DFT results

[r²SCAN] In4WO5 (I-4): unit-cell volume (20 atoms) = 394.6 Å³, volume per atom = 19.73 Å³
[r²SCAN] rhombohedral K7Nb8O24 (R3m): volume of the conventional unit cell (hexagonal axes) = 1547 Å³, number of atoms in the cell = 117, volume per atom = 13.22 Å³
[r2SCAN+rVV10] orthorhombic YAsS (Pnma): volume of the conventional unit cell (12 atoms) = 247.3 Å³
[r2SCAN+D3(BJ)] monoclinic As4Te5 (P2_1/m): volume of the conventional unit cell = 592.8 Å³, number of formula units Z = 2
[r²SCAN] orthorhombic Sr5Rh14B10 (Fmmm): volume of the conventional unit cell (116 atoms) = 1596 Å³, volume per atom = 13.76 Å³
[PBEsol] tetragonal LaNb2Ru3 (P4/mmm): volume of the unit cell (Z = 1) = 104.9 Å³
[PBEsol] orthorhombic ordered Fe3Al0.5Ga0.5Ge2 (Immm): unit cell volume (24 atoms) = 333.3 Å³
[LDA] tetragonal SnZnO2 (P-4m2): volume of the conventional unit cell = 113.0 Å³, number of atoms in the cell = 8